- tetragonal NiTiTaO6 in P4_2nm: r2SCAN+U total magnetic moment 0.00 μB per formula unit
- Ti4GaC3 MAX phase: r2SCAN total magnetic moment 0.00 μB per formula unit
- Yb2Mg(BO3)2 in R-3m: r2SCAN+rVV10 total magnetic moment 0.00 μB per formula unit
- tetragonal CeIrPt2B in P4mm: r2SCAN total magnetic moment 0.00 μB per formula unit
- hexagonal Hf3Co2NiGa3 in P-62m: r2SCAN total magnetic moment 0.00 μB per formula unit
- monoclinic Ba2FeO4 in P2_1/c: r2SCAN+U total magnetic moment 0.00 μB per formula unit
- tetragonal RbMg2BiTe in I4mm: r2SCAN+rVV10 total magnetic moment 0.00 μB per formula unit
- tetragonal TiFePd2 in I4/mmm: PBEsol+SOC (remark: another spin order may be lower) total magnetic moment 2.34 μB per formula unit
- Na2Be5P4 in P-4m2: r2SCAN total magnetic moment 0.00 μB per formula unit
- monoclinic Sc5Rh2 in C2/c: r2SCAN total magnetic moment 0.00 μB per formula unit
- monoclinic Ca4HfAs4 in Cm: r2SCAN total magnetic moment 0.00 μB per formula unit
- orthorhombic VSe5 in Cmcm: r2SCAN+D3(BJ) (remark: other calculations of this phase find no net moment) total magnetic moment 1.00 μB per formula unit